Calculated properties

We ran r2SCAN on the Ag3In/AlN (0001) interface and found that its interface energy per unit area is 1.72 J/m².
We ran r2SCAN on the (10-10) surface plane of disodium diselenide (Na2Se2) [P63/mmc, #194] and found that its surface energy is 0.3 J/m².
When Mg3Zn4S5Se2 [R3m] is calculated with r2SCAN, the electron effective mass is 0.21 m0.
When Ca2BaP2 [P-3m1, #164] (+3% strain applied along the [11-20] axis) is calculated with PBEsol, the theoretical min. direct gap is 1.409 eV.
We ran HSE06+SOC on electrons in Ag2SnSiTe4 [Fmm2] and found that its thermoelectric power at 900 K and a carrier density of 1e+18 cm⁻³ is -313 μV/K, its thermoelectric power at 900 K and a carrier density of 1e+19 cm⁻³ is -300 μV/K and its thermoelectric power at 900 K and a carrier density of 1e+20 cm⁻³ is -177 μV/K.
We ran r2SCAN+rVV10 on Bi2Mg5EuSb2 [P-3m1, #164] and found that its volume is 28 Å³/atom.
We ran r2SCAN+rVV10 on PdRb2Se2 [Immm, #71] and found that its hole effective mass along the a axis is 0.73 m0, its mh* (∥ b) is 1.8 m0 and its effective mass of holes in the c direction is 20 m0.
We ran r2SCAN on LaMg4Cu2 [Cmmm] and found that its L* (CIELAB colour) is 87, its redness (a*) is -2, its yellowness (b*) is 11 and its chroma in the CIE L*a*b* colour space is 11.
We ran r2SCAN on SnY6Si2 [Immm, #71] and found that its Y 4d PDOS at EF (states/eV/Y atom) is 0.63, its Sn 5s PDOS at EF (states/eV/Sn atom) is 0.009, its Sn 5p PDOS at EF (states/eV/Sn atom) is 0.076 and its Si 3p PDOS at EF (states/eV/Si atom) is 0.082.
We ran r2SCAN on La6Ni3Zn [P21/m] and found that its number of electrons in occupied 5d states per La atom is 2.4, its band center ε_5d − EF of occupied La states is -1.53 eV, its number of electrons in occupied 4f states per La atom is 0.2, its band center ε_4f − EF of occupied La states is -1.41 eV, its number of electrons in occupied 3d states per Ni atom is 8.8 and its band center ε_3d − EF of occupied Ni states is -2.11 eV.
We ran HSE06+SOC on electrons in TaGaSr4O8 [Cmmm, #65] and found that its thermoelectric power at 900 K and a carrier density of 1e+18 cm⁻³ is -716 μV/K, its thermoelectric power at 900 K and a carrier density of 1e+19 cm⁻³ is -518 μV/K, its thermoelectric power at 900 K and a carrier density of 1e+20 cm⁻³ is -323 μV/K and its thermoelectric power at 900 K and a carrier density of 1e+21 cm⁻³ is -152 μV/K.
We ran r2SCAN on Al2ScY2 [P4/mbm, #127] and found that its L* (CIELAB colour) is 73, its redness (a*) is 6, its yellowness (b*) is -1 and its chroma in the CIE L*a*b* colour space is 6.